Simulation summary

r2SCAN meta-GGA run on monoclinic BeSnAsP in Cc, at a temperature of 300 K finished: cubic forces at classical thermal displacements percent of harmonic = 16, four phonon percent of heat carrying phonons scattering = 6, tunnelling percent of conductivity = 0.00
r2SCAN meta-GGA run on rhombohedral Ba3ScIrO6 in R-3c, at a temperature of 300 K finished: cubic forces at classical thermal displacements percent of harmonic = 16, four phonon percent of heat carrying phonons scattering = 4, tunnelling percent of conductivity = 5
r2SCAN+U run on monoclinic Y2NiRhO6 in P21/c, at a temperature of 600 K finished: cubic forces at classical thermal displacements percent of harmonic = 22, four phonon percent of heat carrying phonons scattering = 16, tunnelling percent of conductivity = 20
r2SCAN meta-GGA run on orthorhombic Ba4PdTi2O10 in Cmce, at a temperature of 300 K finished: cubic forces at classical thermal displacements percent of harmonic = 16, four phonon percent of heat carrying phonons scattering = 14, tunnelling percent of conductivity = 23
r2SCAN meta-GGA run on trigonal Ba3Ga2Ge4O14 in P321, at a temperature of 300 K finished: cubic forces at classical thermal displacements percent of harmonic = 16, four phonon percent of heat carrying phonons scattering = 5, tunnelling percent of conductivity = 9
r2SCAN meta-GGA run on monoclinic BaCO3 in P21/m, at 300 K finished: cubic forces at classical thermal displacements percent of harmonic = 13
r2SCAN meta-GGA run on α-strontium uranate, at a temperature of 600 K finished: cubic forces at classical thermal displacements percent of harmonic = 18, four phonon percent of heat carrying phonons scattering = 8, tunnelling percent of conductivity = 10
r2SCAN meta-GGA run on Zn2(BO3)(OH) in P21, at 300 K finished: cubic forces at classical thermal displacements percent of harmonic = 17